Computed values

DFT (r2SCAN) run on Al2In2PAs3 in C2/m (remark: without LO-TO splitting) finished: maximum zone-center phonon frequency (no LO-TO splitting) = 255 cm^-1
HSE06+SOC run on Ag2CdGeS4 in I-42m, holes finished: Seebeck coefficient (1e+18 cm⁻³ doping, 900 K) = 766 uV/K, Seebeck coefficient (1e+19 cm⁻³ doping, 900 K) = 568 uV/K, Seebeck coefficient (1e+20 cm⁻³ doping, 900 K) = 371 uV/K, Seebeck coefficient (1e+21 cm⁻³ doping, 900 K) = 187 uV/K
r²SCAN and r²SCAN+rVV10 run on Cs3 I9 Zr2 in #194 finished: static dielectric constant = 8.4
optPBE-vdW run on Ru1 Ti2 Zr1 in #99 finished: lowest Γ-point phonon frequency excluding acoustic modes (imaginary reported as negative) = 127.0 cm^-1
DFT (r2SCAN) run on In4 Rb1 in #139 finished: ρλ along the c-axis = 60.81 10⁻¹⁶ Ω m²
a hydrogen-like model (on r²SCAN+rVV10's band mass) run on As3 In4 P1 in #25, lithium atom occupying an indium lattice site (remark: a hydrogen-like estimate) finished: min(E_T − E_V, E_C − E_T) for the deepest defect level in DD-RSH-CAM = 0.07 eV
r²SCAN+U+rVV10 run on Ce1 Cl6 Co1 in #2 finished: hull distance = 61 meV per atom, mass density = 3.34 g/cm^3
r²SCAN+rVV10 run on C26H20N2O8 in P-1 finished: pressure coefficient of the band gap dE_g/dP = -119 meV/GPa, calculated band-gap deformation potential dE_g/d ln V = 1.53 eV, calculated volume deformation potential of the minimum direct band gap = 1.56 eV, bulk modulus B = 12.9 GPa
DFT (r2SCAN) run on Pd substituting for Ni at the NiSi(010)/Si(001) interface, 1.69·10¹⁴ at./cm² (remark: an idealized interface; this method failed its lab check) finished: E_seg (relative to bulk NiSi) = -0.39 eV, change in electron barrier height upon doping = -0.01 eV
DFT (r2SCAN) run on Ca2 Rh2 Sn3 Zn1 in #8 finished: shortest Rh–Zn distance = 2.65 Å, shortest Rh–Sn distance = 2.66 Å, shortest Ca–Rh distance = 2.91 Å
HSE06+SOC run on Al2 Ba1 Te4 in #66, conduction electrons finished: Seebeck coefficient (1e+18 cm⁻³ doping, 300 K) = -346 uV/K, Seebeck coefficient (1e+19 cm⁻³ doping, 300 K) = -162 uV/K, Seebeck coefficient (1e+20 cm⁻³ doping, 300 K) = -46 uV/K
DFT (PBEsol) run on Ga3 In2 N5 in #119, at a pressure of 2 GPa finished: lowest Γ-point phonon frequency excluding acoustic modes (imaginary reported as negative) = 84.17 cm^-1
r²SCAN+rVV10 run on molybdenum disilicide (001) (I4/mmm) deposited on silicon carbide (110) (F-43m) (remark: this method failed a lab check: work of separation) finished: ideal work of separation (W_sep) = 3.26 J m-2
DFT-LDA run on As1 Ba1 Bi1 O6 Sr1 in #146 finished: hole effective mass m_h* harmonically averaged over directions = 0.960 m₀
r²SCAN+U run on manganese metagermanate ilmenite, at 600 kelvin finished: phonon frequency below which 50% of the heat is carried = 78 cm^-1, phonon frequency below which 90% of the heat is carried = 224 cm^-1
r²SCAN+U run on Cu1 F1 O3 Ta1 in #2 finished: mass density = 7.48 g/cm^3, energy above the convex hull of competing phases = 55 meV per atom
r²SCAN+rVV10 run on Cs3 Li1 Te6 U2 in #12 finished: average volume per atom = 39.2 Å³ per atom
DFT (r2SCAN) run on LaH2At in Pmmn finished: ⟨q_Bader⟩(La) = 1.85 e, ⟨q_Bader⟩(H) = -0.63 e, ⟨q_Bader⟩(At) = -0.60 e
r²SCAN+SOC run on Ag2 Ge1 Mg1 Te4 in #121 finished: hole-band spin splitting = 3 meV, VB spin-splitting coefficient α = 0.48 eV Å, spin-splitting energy ΔE (CB) = 0.00 meV, k-linear conduction-band spin-splitting coefficient = 0.19 eV Å
DFT (r2SCAN) run on P2 Pu1 Th1 in #166 finished: colour parameter L* = 64, CIE a* = -4, CIELAB b* = -1, C*_ab = 4
GFN1-xTB (tight binding) run on Ge1 Si6 Sn1 in #25, sheared by +4.5% between the [010] and [001] axes (remark: without LO-TO splitting) finished: maximum zone-center phonon frequency (no LO-TO splitting) = 460 cm^-1
r²SCAN+rVV10 run on Cs4 S7 Sb4 Te1 in #2 finished: net spin moment = 0.00 μB per atom
DFT (r2SCAN) run on RbGd(SO4)2·H2O in #14 finished: size of the Gd NMR quadrupolar coupling C_Q = 125 MHz, highest Gd NQR frequency = 70.4 MHz
r²SCAN+U run on Co1 O6 Pb1 Ru1 in #149 finished: modulus of the Ru atomic spin moment with SO coupling = 1.46 μB, total spin moment (SOC included) = 2.94 μB per formula unit